crystal  functional  remark  result
BaTiSi3O9(11-20)/SiS2(100) interface  r2SCAN+rVV10 with HSE06 band edges  -  valence offset (film less substrate) -2.49 eV; conduction offset (film less substrate) -1.30 eV
NdAlO3(10-14)/Si3Ge(112) [diamond structure (110)] interface  r2SCAN+rVV10 with HSE06 band edges  4f levels left out  valence offset (film less substrate) -4.26 eV; conduction offset (film less substrate) 0.59 eV
InGaP2(112) [zincblende (110)]/AlInAs2(100) [zincblende (110)] interface, fit 4  r2SCAN+rVV10 with HSE06 band edges  not checked against measurements  valence offset (film less substrate) -0.27 eV; conduction offset (film less substrate) 0.12 eV
MgGeP2(100)/AlP(100) interface, fit 2  r2SCAN+rVV10 with HSE06 band edges  not checked against measurements  valence offset (film less substrate) 0.22 eV; conduction offset (film less substrate) 0.05 eV
P2/c GdTaO4(001) on Pbca HfO2(010)  r2SCAN+rVV10 with HSE06 band edges  4f levels left out  valence offset (film less substrate) 0.22 eV; conduction offset (film less substrate) -0.18 eV
C2/m Ga2O3(100) on P42/mnm SnO2(101)  r2SCAN+rVV10  this method missed its lab check  valence offset (film less substrate) 0.04 eV
PrBr3(11-20)/YNiSb(100) interface  r2SCAN+rVV10 with HSE06 band edges  4f levels left out  valence offset (film less substrate) -3.43 eV; conduction offset (film less substrate) 0.48 eV
Pnma GeSe(100) on P63/mmc MoSe2(0001), fit 2  r2SCAN+rVV10 with HSE06 band edges  -  valence offset (film less substrate) 0.414 eV; conduction offset (film less substrate) 0.345 eV
AlAs(100)/ZnSiAs2(100) interface, fit 4  r2SCAN+rVV10 with dielectric-dependent hybrid r2SCAN band edges  not checked against measurements  valence offset (film less substrate) -0.50 eV; conduction offset (film less substrate) -0.03 eV
cubic LaAlO3(110)/Ga2AsP(100) [zincblende (110)] interface  r2SCAN+rVV10 with HSE06 band edges  -  valence offset (film less substrate) -3.82 eV; conduction offset (film less substrate) -0.71 eV
Fm-3m KF(100) on Pm-3m TlCl(100)  r2SCAN+rVV10 with HSE06 band edges  -  valence offset (film less substrate) -2.91 eV; conduction offset (film less substrate) 3.22 eV
CdGeAs2(110)/InGaAs2(112) [zincblende (110)] interface, fit 2  r2SCAN+rVV10 with HSE06 band edges  not checked against measurements  valence offset (film less substrate) -0.03 eV; conduction offset (film less substrate) -0.13 eV
CuBr(110)/MgSiAs2(110) interface  r2SCAN+rVV10 with dielectric-dependent hybrid r2SCAN band edges  this method missed its lab check  valence offset (film less substrate) 0.10 eV; conduction offset (film less substrate) 0.80 eV
LaYO3(100)/cubic GeTe(110) interface  r2SCAN+rVV10 with HSE06 band edges  -  valence offset (film less substrate) -3.75 eV; conduction offset (film less substrate) 2.33 eV
CuInS2(103)/CuGaS2(103) interface  r2SCAN+rVV10 with dielectric-dependent hybrid r2SCAN band edges  not checked against measurements  valence offset (film less substrate) 0.14 eV; conduction offset (film less substrate) -0.99 eV
CuAlS2(110)/CaTe(100) interface  r2SCAN+rVV10 with HSE06 band edges  -  valence offset (film less substrate) -0.65 eV; conduction offset (film less substrate) 0.46 eV
I-4 ZnGa2S4(100) on P4/nmm Ba2OTe(001)  r2SCAN+rVV10 with HSE06 band edges  -  valence offset (film less substrate) -2.98 eV; conduction offset (film less substrate) -1.82 eV
NdRhO3(001)/Ba2NF(10-14) interface  r2SCAN+rVV10 with HSE06 band edges  4f levels left out  valence offset (film less substrate) -0.599 eV; conduction offset (film less substrate) -0.175 eV
LaGaO3(110)/BeO(0001)B interface, fit 2  r2SCAN+rVV10 with HSE06 band edges  -  valence offset (film less substrate) -0.933 eV; conduction offset (film less substrate) -5.02 eV
GaF3(10-14)/RuSi(100) interface  r2SCAN+rVV10 with HSE06 band edges  -  valence offset (film less substrate) -5.49 eV; conduction offset (film less substrate) 1.57 eV
P-4m2 Si3Ge(110) [diamond structure (100)] on Fm-3m RbBr(100)  r2SCAN+rVV10 with HSE06 band edges  -  valence offset (film less substrate) 2.57 eV; conduction offset (film less substrate) -1.96 eV
R-3m CuRhO2(01-12) on Fm-3m GeTe(100)  r2SCAN+rVV10 with HSE06 band edges  -  valence offset (film less substrate) -1.00 eV; conduction offset (film less substrate) 1.01 eV
ZnSnF6(11-20)/HfSiO4(110) interface  r2SCAN+rVV10 with HSE06 band edges  -  valence offset (film less substrate) -1.68 eV; conduction offset (film less substrate) -2.64 eV
Xe(110)/CuInS2(110) interface  r2SCAN+rVV10 with HSE06 band edges  -  valence offset (film less substrate) -2.65 eV; conduction offset (film less substrate) 3.13 eV
P63/mmc MoSe2(0001) on I41/amd ZrSiO4(100)  r2SCAN+rVV10 with HSE06 band edges  -  valence offset (film less substrate) 3.29 eV; conduction offset (film less substrate) -1.80 eV
I4/mmm CaO2(001) on Pnma SrZnO2(100), fit 2  r2SCAN+rVV10 with HSE06 band edges  -  valence offset (film less substrate) -1.54 eV; conduction offset (film less substrate) -0.290 eV
AgGaSe2(103)/AgInSe2(103) interface  r2SCAN+rVV10 with HSE06 band edges  not checked against measurements  valence offset (film less substrate) 0.00 eV; conduction offset (film less substrate) 0.50 eV
F-43m InSb(110) on I-42d ZnSnSb2(110)  r2SCAN+rVV10  not checked against measurements  valence offset (film less substrate) -0.12 eV; conduction offset (film less substrate) -0.29 eV
cubic SrZrO3(110)/ferroelectric orthorhombic HfO2(110) interface  r2SCAN+rVV10 with HSE06 band edges  -  valence offset (film less substrate) 0.316 eV; conduction offset (film less substrate) -0.876 eV
MgO(100)/NiO(100) interface  r2SCAN+rVV10 with HSE06 band edges  -  valence offset (film less substrate) -1.21 eV; conduction offset (film less substrate) 0.86 eV